[DFT (r2SCAN)] AgBS2 [P21]: electron mass (at 25° from [10−1]) = 1.3 m_e, electron mass (along b) = 1.9 m_e, electron mass (at 6° from [101]) = 2.7 m_e
[PET-OMat-S (machine-learned potential)] Ni3GaC [R-3m]: volume = 10.7 Å³/atom
[hybrid DFT (HSE06)] triclinic La[B(OH)4](SO4)·H2O [P-1, triclinic]: theoretical band gap = 7.75 eV
[DFT (r2SCAN)] La5PtSe4 [I4/mmm]: superconducting gap = 0.072 meV, London penetration depth = 80 nm, coherence length = 820 nm, Sommerfeld coefficient with phonon enhancement = 20 mJ/(K² mol of formula units), states of both spins at Fermi level = 0.56 per eV per atom, plasma energy = 3.0 eV
[DFT (r2SCAN)] orthorhombic Y6Zn5 [Immm, orthorhombic]: hydrostatic bulk modulus = 56.0 GPa
[r²SCAN+rVV10] C10H8ClN3O2Zn [P-1]: bulk over shear modulus = 2.52, longitudinal sound speed = 3.56 km/s, transverse sound speed = 1.82 km/s, mean sound speed = 2.03 km/s, Debye temperature = 278 K, minimum lattice thermal conductivity = 0.84 W/(m K)
[r²SCAN shifted to the HSE06 gap] monoclinic Rb3PmF6 [P21/c, monoclinic] (remark: 4f levels left out): onset of direct absorption at 1 per μm = 8.35 eV, theoretical onset above band gap = 0.05 eV, onset of direct absorption at 10 per μm = 9.42 eV, direct absorption at 589 nm = 0.00 per μm, efficiency of an ideal solar cell 0.5 μm thick by direct absorption = 0.0 %
[DFT (r2SCAN)] cubic Cs2KLuF6 [Fm-3m, cubic]: volume = 20.5 Å³/atom